When Ta3W4Mo [P4/mmm, #123] is calculated with PBEsol+DMFT, the largest lasting magnetic moment of any d shell in the paramagnetic regime is 0.028 μ_B and the max. instantaneous d moment is 1.718 μ_B.

When Mn2CoSn3 [Cmmm, #65] is calculated with PBEsol+DMFT, the largest lasting magnetic moment of any d shell in the paramagnetic regime is 2.895 μ_B and the max. instantaneous d moment is 3.199 μ_B.

When La2Rh3Au [R-3m, #166] (on the lattice of La2Rh3Ni) is calculated with PBEsol+DMFT, the largest lasting magnetic moment of any d shell in the paramagnetic regime is 0.055 μ_B, the max. instantaneous d moment is 1.215 μ_B and the ratio of the quasiparticle effective mass to the band mass is 1.087.

We ran PBEsol+DMFT on Hg2CrAl3O8 [R-3m, #166] and found that its largest lasting magnetic moment of any d shell in the paramagnetic regime is 2.983 μ_B and its max. instantaneous d moment is 3.110 μ_B.

When Co3Si [I4/mmm, #139] is calculated with PBEsol+DMFT, the largest lasting magnetic moment of any d shell in the paramagnetic regime is 1.531 μ_B and the max. instantaneous d moment is 1.813 μ_B.

We ran PBEsol+DMFT on Mn3ReAl2 [Amm2, #38] and found that its largest lasting magnetic moment of any d shell in the paramagnetic regime is 0.578 μ_B, its max. instantaneous d moment is 2.123 μ_B and its ratio of the quasiparticle effective mass to the band mass is 1.470.

We ran PBEsol+DMFT on CuO [P42/mmc, #131] (+1.5% biaxial strain in the (110) plane) and found that its largest lasting magnetic moment of any d shell in the paramagnetic regime is 0.833 μ_B and its max. instantaneous d moment is 0.937 μ_B.

We ran PBEsol+DMFT on MnAu2 [I4/mmm, #139] and found that its largest lasting magnetic moment of any d shell in the paramagnetic regime is 3.902 μ_B and its max. instantaneous d moment is 3.989 μ_B.